{"compound": "rhombohedral NaGe3SbTe5", "space_group": "R3m, No. 160", "method": "r2SCAN+rVV10", "cell volume V (hexagonal axes, Z = 3) [Å³]": 853.5}
{"compound": "YScN2", "space_group": "C2/m", "method": "HSE06 hybrid DFT", "cell volume [Å³]": 311.6, "number of formula units Z": 6, "volume per atom [Å³]": 12.98}
{"compound": "tetragonal MgNi4P3", "space_group": "P4/mmm, No. 123", "method": "r2SCAN meta-GGA", "conventional cell volume [Å³]": 100.5, "number of atoms in the cell": 8, "volume per atom [Å³]": 12.56}
{"compound": "tetragonal TaNbSi2As2", "space_group": "P4mm, No. 99", "method": "MS1", "conventional cell volume [Å³]": 95.55, "number of formula units Z": 1}
{"compound": "cubic Ti2NbPt", "space_group": "Fm-3m, No. 225", "method": "AM05", "unit cell volume [Å³]": 248.3, "number of atoms in the cell": 16}
{"compound": "CoIr2PdGe4", "space_group": "Pm", "method": "DFT (PBEsol)", "unit cell volume [Å³]": 119.0, "number of formula units Z": 1}
{"compound": "α-GeTe", "method": "DFT (PBE)", "cell volume (hexagonal axes, 6 atoms) [Å³]": 172.4}
{"compound": "monoclinic LiLaAu2Zn2", "space_group": "C2/m, No. 12", "method": "DFT (PBEsol)", "remark": "doubtful: it relaxed to a cell whose proportions differ from the given one's by over 8%", "unit cell volume [Å³]": 230.7, "number of formula units Z": 2, "volume per atom [Å³]": 19.22}
{"compound": "orthorhombic VReIrPt", "space_group": "Pmm2, No. 25", "method": "PET-MAD-S 1.6 (machine-learned potential)", "cell volume [Å³]": 56.54, "number of formula units Z": 1}
{"compound": "rhombohedral CuZr", "space_group": "R-3m, No. 166", "method": "revPBE", "cell volume V (hexagonal axes) [Å³]": 110.6, "number of atoms in the cell": 6}
{"compound": "trigonal Nb2MoRu9", "space_group": "P-3m1, No. 164", "method": "mBEEF", "unit cell volume (Z = 1) [Å³]": 168.9}
{"compound": "monoclinic Pb5SnS6", "space_group": "C2/m, No. 12", "method": "WC", "unit cell volume (Z = 2) [Å³]": 617.5}
{"compound": "P8O17", "space_group": "P1", "method": "r2SCAN+D4", "cell volume [Å³]": 335.8, "number of atoms in the cell": 25}
{"compound": "GeBi2Se4", "space_group": "R3m", "method": "rev-vdW-DF2", "conventional cell volume (hexagonal axes) [Å³]": 572.0, "number of atoms in the cell": 21}
{"compound": "cubic ordered Mg0.25Hg0.75O", "space_group": "P-43m, No. 215", "method": "HSE06 hybrid DFT", "volume of the conventional unit cell (8 atoms) [Å³]": 127.8, "volume per atom [Å³]": 15.97}
{"compound": "tetragonal Bi2Sb4O8BrCl", "space_group": "I4/mmm, No. 139", "method": "SevenNet-0 (machine-learned potential)", "unit-cell volume [Å³]": 549.3, "number of formula units Z": 2}
{"compound": "orthorhombic MgCoO2", "space_group": "Pmc21, No. 26", "method": "PET-OMat-S (machine-learned potential)", "volume of the unit cell [Å³]": 98.14, "number of atoms in the cell": 8, "volume per atom [Å³]": 12.27}
{"compound": "orthorhombic ordered HgS0.25Se0.75", "space_group": "Pmm2, No. 25", "method": "Stillinger-Weber (force field)", "volume of the unit cell (8 atoms) [Å³]": 218.8}
{"compound": "monoclinic GaAl2Te3", "space_group": "C2/m, No. 12", "method": "r2SCAN+rVV10", "volume of the conventional unit cell (Z = 4) [Å³]": 747.4, "volume per atom [Å³]": 31.14}
{"compound": "rhombohedral Ti2Si3C5", "space_group": "R3m, No. 160", "method": "DFT (PBEsol)", "cell volume (hexagonal axes, Z = 3) [Å³]": 339.9}
{"compound": "Mo4S5Se3", "space_group": "Cm", "method": "vdW-DF2", "unit cell volume [Å³]": 519.1, "number of formula units Z": 2, "volume per atom [Å³]": 21.63}
{"compound": "Zn2MnPI3", "space_group": "Pmm2", "method": "r2SCAN meta-GGA", "unit cell volume (Z = 2) [Å³]": 428.5, "volume per atom [Å³]": 30.61}
{"compound": "ThGd", "space_group": "Pm-3m", "method": "PBEsol+U", "remark": "not the ground state", "cell volume [Å³]": 61.86, "number of atoms in the cell": 2}
{"compound": "MgHgS2", "space_group": "Cm", "method": "DFT (PBEsol)", "unit cell volume [Å³]": 173.5, "number of atoms in the cell": 8, "volume per atom [Å³]": 21.69}